Computed values

At the PBE+U level, orthorhombic gadolinium ferrite (remark: the highest of several in any direction) shows a LO phonon at Γ of 582 cm⁻¹.

At the PBEsol level, scheelite strontium tungsten oxide in I4$_{1}$/a, no. 88 (remark: the highest of several in any direction) shows a LO phonon at Γ of 888 cm⁻¹.

According to HSEsol, Aurivillius-phase strontium bismuth niobium oxide in Cmc2$_{1}$, no. 36 (remark: the highest of several in any direction) has a LO phonon at Γ of 922 cm⁻¹.